First-principles data

hexagonal Ca3 Li2 N6 (P6$_{3}$/mcm, No. 193) / DFT (r2SCAN) / theoretical density: 2.67 g/cm^3 / energy above the convex hull of competing phases: 74 meV/atom / cohesive energy per atom: 4.03 eV/atom / total DOS at the Fermi energy: 0.24 per eV per atom
Hf3ZrO8 (I-42m), -2% biaxial strain in the (001) plane / DFT (PBEsol) / hole conductivity effective mass (directional harmonic mean): 1.206 mₑ / E$_{strained}$ − E$_{unstrained}$: 16.68 meV/atom / average in-plane normal stress (+ tensile, − compressive): -12.46 GPa
orthorhombic Ba2 Cu1 Ge3 (Fmmm, No. 69) / DFT (r2SCAN) / average volume of barium atoms by Bader partitioning: 28.2 Å³ / average volume of copper atoms by Bader partitioning: 20.5 Å³ / average volume of germanium atoms by Bader partitioning: 27.7 Å³
trigonal B4 In2 N4 O6 Ti1 W1 (P312, No. 149) / DFT (r2SCAN) / theoretical density: 3.85 g/cm^3 / energy above the convex hull of competing phases: 62 meV/atom / cohesive energy per atom: 6.17 eV/atom
rhombohedral nickel titanate (NiTiO$_{3}$) (R32, No. 155), R32-ordered, unlike-pair fraction 88% / DFT (PBEsol) (remark: not the ground state) / heat of formation: -2.1 eV/atom [measured: NiTiO3 (R-3): formation enthalpy = -1202.4 kJ/mol (298 K)]
Na3Ca2NbO6 (Fddd) / hybrid DFT (HSE06) / computed min. direct gap: 5.38 eV / computed E$_{g}$^SOC: 5.32 eV
zinc-blende cadmium telluride, tellurium antisite on the cadmium site (TeCd) / DD-RSH-CAM (remark: further charges may be stable) / trap level E$_{t}$ − E$_{v}$ (2+/+): 0.40 eV / trap depth E$_{c}$ − E$_{t}$ (2+/+): 1.57 eV / trap level E$_{t}$ − E$_{v}$ (+/0): 0.68 eV / trap depth E$_{c}$ − E$_{t}$ (+/0): 1.29 eV / trap level E$_{t}$ − E$_{v}$ (0/2-): 1.62 eV / trap depth E$_{c}$ − E$_{t}$ (0/2-): 0.35 eV
rhombohedral C2 Mo1 V2 (R$\bar{3}$m, No. 166), cell parameters taken from TiV$_{2}$C$_{2}$ / DFT (PBEsol) / electron-phonon resistivity at 300 K: 30 micro-ohm cm